DFT results

crystal  symmetry  functional  CIE 1976 lightness  colour parameter a*  b*  chroma C*
Sn4Cu4Hf3  I-42m  r²SCAN  75  4  1  4
Ti4AlN3  P63/mmc  r²SCAN  84  -1  10  10
AlV2Ti2  I4/mmm  r²SCAN  80  -1  4  4
TiNbMo2  Fm-3m  r²SCAN  79  1  -1  1
Sn2InS3  Immm  r²SCAN  75  -3  0.00  3
AuLaBa2  P4mm  r²SCAN  79  -4  8  9
Y6Cu5Au  Cmmm  r²SCAN  68  5  7  9
Sn2AuNiSr  P4/nmm  r²SCAN  81  0.00  14  14